Simulation summary

| crystal | symmetry | case | expt. | theory | remark | result |
|---|---|---|---|---|---|---|
| silver indium tungstate | C2/c | at T = 600 K | - | r2SCAN | - | lattice contribution to the thermal conductivity parallel to a 2.0 W/(m K); lattice contribution to the b-axis thermal conductivity 1.4 W/(m K); lattice part of the thermal conductivity along c 3.1 W/(m K) |
| Pt3In2 | P63/mmc | at T = 300 K | - | r2SCAN | metallic, and in good metals electrons carry most of the heat; the lattice part leaves out scattering by electrons, so may be too high | κL 2.4 W/(m K); kL (no isotope scattering) 2.4 W/(m K); lattice thermal conductivity including grain-boundary scattering (100 nm grains) 1.8 W/(m K); lattice thermal diffusivity 1.1 mm²/s; volumetric heat capacity at constant volume 2.13 MJ/(m³ K); anharmonic phonon line width in % of frequency (heat-capacity-weighted average) 2.8 |
| KPdPS4 | P42/mnm | at T = 300 K | - | r2SCAN+rVV10 | - | κL 1.1 W/(m K); kL (no isotope scattering) 1.2 W/(m K); lattice thermal conductivity including grain-boundary scattering (100 nm grains) 1.1 W/(m K); lattice thermal diffusivity 0.86 mm²/s; volumetric heat capacity at constant volume 1.32 MJ/(m³ K); anharmonic phonon line width in % of frequency (heat-capacity-weighted average) 5.9 |
| SmCrTeO6 | P-31c | at T = 600 K | - | r2SCAN+U | - | κL 4.6 W/(m K); kL (no isotope scattering) 4.6 W/(m K); lattice thermal conductivity including grain-boundary scattering (100 nm grains) 3.7 W/(m K); lattice thermal diffusivity 1.5 mm²/s; volumetric heat capacity at constant volume 2.98 MJ/(m³ K); anharmonic phonon line width in % of frequency (heat-capacity-weighted average) 2.0 |
| tellurium | R-3 | at T = 300 K | Te (P3121): thermal conductivity = 2.08 W/(m K) (in the basal plane, 298 K), thermal conductivity = 2.9 W/(m K) (along c, 300 K, bulk, lattice part) | r2SCAN+rVV10 | - | lattice contribution to the thermal conductivity parallel to a 1.5 W/(m K); lattice contribution to the b-axis thermal conductivity 1.5 W/(m K); lattice part of the thermal conductivity along c 0.64 W/(m K) |
| NaAlTe2 | I4/mcm | at 300 K | - | r2SCAN+rVV10 | - | lattice contribution to the thermal conductivity parallel to a 0.53 W/(m K); lattice contribution to the b-axis thermal conductivity 0.53 W/(m K); lattice part of the thermal conductivity along c 2.0 W/(m K) |
| HfNiGe | F-43m | at T = 600 K | - | r2SCAN | - | κL 9.4 W/(m K); kL (no isotope scattering) 9.7 W/(m K); lattice thermal conductivity including grain-boundary scattering (100 nm grains) 5.4 W/(m K); lattice thermal diffusivity 3.8 mm²/s; volumetric heat capacity at constant volume 2.48 MJ/(m³ K); anharmonic phonon line width in % of frequency (heat-capacity-weighted average) 1.3 |
| ZnIn2Se3S | P1 | at T = 600 K | - | r2SCAN+rVV10 | - | κL 2.5 W/(m K); kL (no isotope scattering) 2.5 W/(m K); lattice thermal conductivity including grain-boundary scattering (100 nm grains) 1.7 W/(m K); lattice thermal diffusivity 1.6 mm²/s; volumetric heat capacity at constant volume 1.57 MJ/(m³ K); anharmonic phonon line width in % of frequency (heat-capacity-weighted average) 2.9 |
| Al2Te5 | C2/m | at T = 300 K | - | r2SCAN+rVV10 | - | κL 3.1 W/(m K); kL (no isotope scattering) 3.2 W/(m K); lattice thermal conductivity including grain-boundary scattering (100 nm grains) 2.2 W/(m K); lattice thermal diffusivity 2.6 mm²/s; volumetric heat capacity at constant volume 1.20 MJ/(m³ K); anharmonic phonon line width in % of frequency (heat-capacity-weighted average) 1.9 |
| perovskite dysprosium orthogallate | - | at T = 300 K | - | r2SCAN | - | lattice contribution to the thermal conductivity parallel to a 6.6 W/(m K); lattice contribution to the b-axis thermal conductivity 7.3 W/(m K); lattice part of the thermal conductivity along c 7.4 W/(m K) |
| Ba6TeSe3S2 | C2/m | at 600 K | - | r2SCAN+rVV10 | - | lattice contribution to the thermal conductivity parallel to a 1.5 W/(m K); lattice contribution to the b-axis thermal conductivity 1.7 W/(m K); lattice part of the thermal conductivity along c 1.5 W/(m K) |
| Sr2Ca2Sb2O | I4/mmm | at T = 300 K | - | r2SCAN+rVV10 | - | κL 4.5 W/(m K); kL (no isotope scattering) 4.6 W/(m K); lattice thermal conductivity including grain-boundary scattering (100 nm grains) 3.1 W/(m K); lattice thermal diffusivity 3.2 mm²/s; volumetric heat capacity at constant volume 1.43 MJ/(m³ K); anharmonic phonon line width in % of frequency (heat-capacity-weighted average) 2.4 |